DFT results

1. IrVTe4 (Cm): r2SCAN+rVV10 total DOS at the Fermi energy calculated with SOC 0.46 per eV per atom
2. Au1 Ba2 In4 Pt1 (Amm2, #38): r²SCAN total DOS at the Fermi energy calculated with SOC 0.52 per eV per atom
3. Fe4 Ta1 Y1 (F$\bar{4}$3m, #216): r²SCAN total DOS at the Fermi energy calculated with SOC 0.61 per eV per atom, cohesive energy with SOC 4.95 eV atom⁻¹
4. C5 Hf6 O1 (C2/m, #12): r²SCAN total DOS at the Fermi energy calculated with SOC 0.19 per eV per atom, cohesive energy with SOC 7.84 eV atom⁻¹
5. Al1 Ba5 I5 (C2/m, #12): r2SCAN+rVV10 total DOS at the Fermi energy calculated with SOC 0.27 per eV per atom
6. TaVNi14 (P4/mmm): r²SCAN total DOS at the Fermi energy calculated with SOC 0.86 per eV per atom, cohesive energy with SOC 4.86 eV atom⁻¹
7. Co1 Sb1 Sn1 (Pmn2$_{1}$, #31): r²SCAN total DOS at the Fermi energy calculated with SOC 0.45 per eV per atom
8. Ba5 Bi1 Ga2 (I4/mcm, #140): r²SCAN total DOS at the Fermi energy calculated with SOC 0.44 per eV per atom
9. Au6 Rh1 Sr12 (R$\bar{3}$, #148): r²SCAN total DOS at the Fermi energy calculated with SOC 0.50 per eV per atom
10. Ba2YPd3Sb4 (P-4m2): r2SCAN+rVV10 total DOS at the Fermi energy calculated with SOC 0.34 per eV per atom
11. Pd1 Rh2 Te6 (P$\bar{3}$1m, #162): r2SCAN+rVV10 total DOS at the Fermi energy calculated with SOC 0.40 per eV per atom
12. MgHf (Pmmn): r²SCAN total DOS at the Fermi energy calculated with SOC 0.50 per eV per atom, cohesive energy with SOC 3.83 eV atom⁻¹
13. Hg2 Na1 (P6/mmm, #191): r²SCAN total DOS at the Fermi energy calculated with SOC 0.36 per eV per atom
14. Y2IrIn8 (P4/mmm): r²SCAN total DOS at the Fermi energy calculated with SOC 0.37 per eV per atom
15. Ca1 Pt1 Zn2 (Cmcm, #63): r²SCAN total DOS at the Fermi energy calculated with SOC 0.46 per eV per atom, cohesive energy with SOC 3.18 eV atom⁻¹
16. Ge1 La2 Sb1 (Cmcm, #63): r2SCAN+rVV10 total DOS at the Fermi energy calculated with SOC 0.50 per eV per atom
17. Ni3 Rh2 Te8 (C2/m, #12): r²SCAN total DOS at the Fermi energy calculated with SOC 0.54 per eV per atom
18. Y2ScSb3 (C2/m): r2SCAN+rVV10 total DOS at the Fermi energy calculated with SOC 0.12 per eV per atom
19. La2RhIrP2O2 (P-4m2): r²SCAN total DOS at the Fermi energy calculated with SOC 0.46 per eV per atom, cohesive energy with SOC 6.20 eV atom⁻¹
20. Ti4SnC2P (P-6m2): r²SCAN total DOS at the Fermi energy calculated with SOC 0.29 per eV per atom
21. C3 Mo2 Sn3 Zr4 (C2/c, #15): r²SCAN total DOS at the Fermi energy calculated with SOC 0.52 per eV per atom
22. Cl8 In2 Np1 Sr1 (P2/m, #10): r2SCAN+rVV10 total DOS at the Fermi energy calculated with SOC 0.36 per eV per atom
23. LiPt4CdP (P4/mmm): r²SCAN total DOS at the Fermi energy calculated with SOC 0.29 per eV per atom
24. Al1 Hf4 N2 Sn1 (P$\bar{6}$m2, #187): r²SCAN total DOS at the Fermi energy calculated with SOC 0.33 per eV per atom
25. FePd2Te6 (C2/m): r2SCAN+rVV10 total DOS at the Fermi energy calculated with SOC 0.51 per eV per atom
26. B2 Ca2 Pt7 Sr1 (R$\bar{3}$m, #166): r²SCAN total DOS at the Fermi energy calculated with SOC 0.21 per eV per atom
27. Ba2YPtO6 (Fm-3m): r²SCAN total DOS at the Fermi energy calculated with SOC 0.50 per eV per atom
28. Bi2 Ca6 P1 S1 (P2$_{1}$/c, #14): r2SCAN+rVV10 total DOS at the Fermi energy calculated with SOC 0.27 per eV per atom
29. Cu1 Pd1 Pt1 S4 (Imma, #74): r²SCAN total DOS at the Fermi energy calculated with SOC 0.24 per eV per atom
30. Bi2 S1 Y3 (P$\bar{3}$m1, #164): r2SCAN+rVV10 total DOS at the Fermi energy calculated with SOC 0.32 per eV per atom
31. U3Si2 (P4/mbm): r²SCAN total DOS at the Fermi energy calculated with SOC 1.23 per eV per atom
32. K2UZrS4 (P2/m): r²SCAN total DOS at the Fermi energy calculated with SOC 0.50 per eV per atom